Simulation summary

Q: What does DFT (r2SCAN) give for Sc6Os7Al16 (Fm-3m, no. 225)?
A: The volume is 16 Å3/atom.

Q: What does r²SCAN+U give for LiUBr5 (C2/c, no. 15)?
A: The volume is 37 Å3/atom.

Task: estimate the BEEF-vdW result for SiP4Se7 (P-3m1, no. 164).
Answer: volume 22 Å3/atom

Q: What does r²SCAN+rVV10 give for C13H15ClN2O (P21)?
A: The volume is 9 Å3/atom.

Q: What does SevenNet-0 (machine-learned potential) give for ScRhZn4 (F-43m, no. 216) (-1.2% uniaxial strain along [001])?
A: The volume is 15 Å3/atom.

Q: What does DFT (r2SCAN) give for Hf6NTe2 (P21212)?
A: The volume is 22 Å3/atom.

Task: estimate the r²SCAN+D3(BJ) result for C18H10Cl2O2Se2 (P-1, no. 2) (at 4 GPa).
Answer: volume 10 Å3/atom

Q: What does DFT (r2SCAN) give for Sc6GaAl (P4/mmm)?
A: The volume is 22 Å3/atom.

Task: estimate the DFT-PBEsol result for Ta2Cr2C3 (C2/m).
Answer: volume 11 Å3/atom

Task: estimate the SevenNet-l3i5 (machine-learned potential) result for Fe4Co4PtNi (Amm2).
Answer: volume 11 Å3/atom

Task: estimate the DFT-PBEsol result for Ti3Co13 (P-6m2, no. 187).
Answer: volume 11 Å3/atom

Task: estimate the DFT (LDA) result for PbHgS2 (P4/mmm).
Answer: volume 22 Å3/atom